Computed values

At the r²SCAN level, NiZn<sub>5</sub>Zr (P4/mmm, tetragonal) shows a conventional cell volume (7 atoms) of 108.9 Å³.

At the r2SCAN+rVV10 level, BiFPo (P-3m1, trigonal) shows a unit cell volume (Z = 2) of 159.6 Å³.

At the PET-OMat-S (machine-learned potential) level, AgNiY<sub>2</sub> (Amm2, orthorhombic) shows a volume of the conventional unit cell of 180.5 Å³ and a number of atoms in the cell of 8.

According to r²SCAN, Au<sub>2</sub>Ga<sub>9</sub>La<sub>3</sub> (Immm, orthorhombic) has a volume of the unit cell (Z = 2) of 574.3 Å³.

According to r²SCAN, Ga<sub>2</sub>GeS<sub>6</sub>Sn (Fdd2, orthorhombic) has a unit-cell volume of 3910 Å³, a number of atoms in the cell of 160 and a volume per atom of 24.44 Å³.

At the rVV10 level, NaGaAs (C2/m) shows a volume of the conventional unit cell of 290.9 Å³, a number of atoms in the cell of 12 and a volume per atom of 24.24 Å³.

According to PBEsol, Ni3N (R-3c) has a volume of the unit cell (hexagonal axes) of 229.2 Å³ and a number of formula units Z of 6.

According to r²SCAN, H<sub>2</sub>W (Fm-3m, cubic) has a unit cell volume (12 atoms) of 84.72 Å³ and a volume per atom of 7.060 Å³.

At the r²SCAN level, CoO<sub>2</sub>Tl (R32, rhombohedral) shows a unit-cell volume (hexagonal axes) of 371.5 Å³ and a number of atoms in the cell of 24.

According to MACE-MPA-0 (machine-learned potential), Ni<sub>3</sub>Pt<sub>4</sub>W<sub>2</sub> (C2/m, monoclinic) has a volume of the unit cell of 253.7 Å³ and a number of atoms in the cell of 18.

According to rev-vdW-DF2, tetragonal AlTlRb2Cl6 (#123) has a unit cell volume of 315.2 Å³ and a number of atoms in the cell of 10.

At the PET-OMAD-S (machine-learned potential) level, WC-type NbN (P-6m2) shows a cell volume (2 atoms) of 21.34 Å³.